Calculated properties

Calculations on Ti$_8$VSn$_2$ intermetallic [Immm] with r²SCAN yield a net moment of 0.00 μB/atom.

With HSE06, we obtain for the rubidium zinc bismuth hydride Rb$_2$ZnBiH [P2$_1$/m] a calculated band gap of 1.69 eV.

With r²SCAN, we obtain for the lutetium bismuth oxide LuBiO$_3$ [Pnma] an energy of formation of -2.54 eV/atom.

Calculations on TiRh$_2$Pt intermetallic [P4/mmm] with r²SCAN yield an absorption of a small sphere in water (400 to 700 nm) of 6.2 μm²/μm³ and an absorption of a small sphere in water (700 to 1350 nm) of 2.5 μm²/μm³.

With r2SCAN+rVV10, we obtain for the nickel silver antimonide NiAgSb$_6$ [C2/m] a field gradient Vzz (Ni) of -0.73 ×10²¹ V/m², a field gradient's asymmetry (Ni) of 0.32, a quadrupole coupling size (Ni) of 2.84 MHz, a highest NQR line (Ni) of 1.45 MHz, a field gradient Vzz (Ag) of 2.42 ×10²¹ V/m² and a field gradient's asymmetry (Ag) of 0.25.

Measurements on FeNi2Ga (orthorhombic martensite) find a saturation moment per atom of 0.792 μB (5 K). Calculations on Heusler FeNi$_2$Ga (spins up-up-down-down) with mTASK yield a net moment of 0.00 μB/atom.

Calculations on ReN2 [P21/c] with PBEsol, quasi-harmonic to first order yield a mean linear thermal expansion at 300 K by PBEsol of 3.2 10⁻⁶/K, a mean linear thermal expansion from 300 to 1000 K by PBEsol of 4.6 10⁻⁶/K, a mean Grüneisen parameter at 300 K by PBEsol of 1.35 and a thermal pressure coefficient at 300 K by PBEsol of 3.87 MPa/K.

With rMS-RPBEl, we obtain for a sheet of AuCoF6 [P-1] (2 layers) a largest spin moment on one atom of 3.076 μB.

Calculations on GaH$_2$Cl$_3$ [Cmcm] with r2SCAN+rVV10 yield an energy of formation of -0.88 eV/atom.

With r2SCAN+rVV10, we obtain for CsZr2Br9 [P2/c] a mean Bader charge (Cs) of 0.87 e, a mean Bader charge (Zr) of 2.24 e and a mean Bader charge (Br) of -0.60 e.

Calculations on ZrPtAu [I4mm] with r²SCAN yield a states at the Fermi level of 0.35 per eV per atom.

Calculations on Na2Cu2USe4 [C2/m] with r²SCAN yield a distance to the next valence band of its spin of 0.34 eV.

With r²SCAN, we obtain for the hafnium tin tantalum oxide Hf$_2$Sn$_4$Ta$_2$O$_{13}$ [P1] a bulk modulus of 114 GPa.

With r2SCAN+rVV10, we obtain for CsSbO$_3$ [R-3] a bulk modulus of 48 GPa.

With r²SCAN, we obtain for BaGeSi$_3$O$_9$ [P-6c2] an energy of formation of -2.87 eV/atom.

With r2SCAN+rVV10, we obtain for MgCd7Te8 [F-43m] (at 300 K) a frequency below which heat is carried (50%) of 23 cm-1 and a frequency below which heat is carried (90%) of 49 cm-1.

With r²SCAN, we obtain for Fr2Pb3O6 [C2/m] a hole mass (at 20° from [101]) of 2.9 m_e, a hole mass (at 8° from [10−1]) of 13 m_e and a hole mass (along b) of 14 m_e.

With r²SCAN, we obtain for the titanium nickel antimonide Ti$_2$Ni$_2$Sb [P4/mbm] a field gradient Vzz (Ti) of -4.42 ×10²¹ V/m², a field gradient's asymmetry (Ti) of 0.81, a quadrupole coupling size (Ti) of 26.4 MHz, a highest NQR line (Ti) of 5.26 MHz, a field gradient Vzz (Ni) of 2.68 ×10²¹ V/m² and a field gradient's asymmetry (Ni) of 0.61.

Calculations on the tin manganese telluride Sn$_2$MnTe$_4$ [C2/m] (spins up-up-down) with PBEsol yield a mean distance to the nearest neighbour of 2.814 Å.

Calculations on Mg2Hg2ZnTe5 [I-4m2] (+1% biaxial strain in the (001) plane) with OFR2 yield a hole mass (harmonic mean over directions) of 0.232 m_e, an energy relative to the unstrained cell of 1.030 meV/atom and a mean in-plane stress, positive in tension of 0.392 GPa.

With r²SCAN, we obtain for Nb2NiRuSn2 [I-42d] (at 600 K) a lattice thermal conductivity of 6.5 W/(m K), an isotopically pure lattice thermal conductivity of 6.5 W/(m K), a lattice thermal conductivity in 100 nm grains of 4.5 W/(m K), a lattice thermal diffusivity of 3.0 mm²/s, an isochoric heat capacity of 2.18 MJ/(m³ K) and a heat capacity weighted anharmonic linewidth percent of frequency of 1.3.

With r²SCAN, we obtain for SrMgInSn$_2$ intermetallic [I-4m2] a colour CIELAB (L*) of 79, a colour CIELAB (a*) of -1, a colour CIELAB (b*) of -4 and a colour CIELAB (C*) of 4.

Calculations on Cs2GaTiBr6 [Immm] with r2SCAN+U+rVV10 shifted to the HSE06 gap yield a refractive index at long wavelengths of 2.04, an electronic permittivity of 4.14, a refractive index at 589 nm of 2.18, an onset of direct absorption at 1 per μm of 2.54 eV, a calculated onset above band gap of 0.14 eV and an onset of direct absorption at 10 per μm of 3.30 eV.

With rVV10, we obtain for Zr$_3$SSe$_5$ [P3m1] (+2% biaxial strain in the (0001) plane, other dimensions held) (remark: without LO-TO splitting) a top optical phonon of 282 cm-1.

Calculations on SrCaZn2F8 [I-4] with r²SCAN yield a largest Pockels coefficient of 0.25 pm/V, a largest n3r of 0.85 pm/V and a largest n3r over the permittivity along the field of 0.09 pm/V.

With HSE06, we obtain for Zn$_2$InPN$_4$ [Pmn2$_1$] a calculated least direct gap of 2.85 eV, a density of 6.00 g/cm³ and an energy above competing phases of -4 meV/atom.

With r²SCAN, we obtain for Fe$_2$Co intermetallic [P-3m1] an elastic constant (C11) of 369 GPa, an elastic constant (C12) of 121 GPa, an elastic constant (C13) of 104 GPa, an elastic constant (C33) of 389 GPa, an elastic constant (C44) of 100 GPa and an elastic constant (C14) of -28.7 GPa.

Calculations on the rubidium antimonide RbSb$_2$ [C2/m] (at 300 K) with r2SCAN+rVV10 yield a median speed (heat carriers along the best direction) of 1.0 km/s and a median lifetime (heat carriers along the best direction) of 5.8 ps.

With r2SCAN shifted to the HSE06 gap, we obtain for zirconia [P4$_2$/nmc] an onset of direct absorption at 1 per μm of 5.80 eV, a calculated onset above band gap of 0.09 eV, an onset of direct absorption at 10 per μm of 6.02 eV, a direct absorption at 589 nm of 0.00 per μm and an efficiency of an ideal solar cell 0.5 μm thick by direct absorption of 0.0 %.

With r2SCAN+rVV10, we obtain for Sn4Sb2TeSe [Fmm2] a reflectance (450 nm) of 71 %, a reflectance (550 nm) of 73 %, a reflectance (633 nm) of 70 % and a reflectance (650 nm) of 70 %.

Calculations on Pd$_4$AgZn$_{15}$ intermetallic [P4/mmm] with r²SCAN yield a nearest neighbours (Pd–Zn) of 2.68 Å, a nearest neighbours (Zn–Zn) of 2.68 Å and a nearest neighbours (Ag–Zn) of 2.72 Å.

With r²SCAN, we obtain for Ir7Sn [Fm-3m] an electron-phonon coupling constant λ of 0.437 and an electrons' mean free path at 300 K of 6.340 nm.